r2SCAN+rVV10 predicts that Cs5HgBi2 in C2/c has a volume of the unit cell (32 atoms) of 1677 Å³. r²SCAN gives TlThF₅ in C2/m a volume of the conventional unit cell (Z = 4) of 481.3 Å³. DFT-LDA gives LiBSe2 in P3m1 a unit cell volume (4 atoms) of 68.76 Å³. PET-OMat-S (machine-learned potential) gives HgZnBiBr in P3m1 a unit-cell volume of 141.8 Å³ and a number of formula units Z of 1.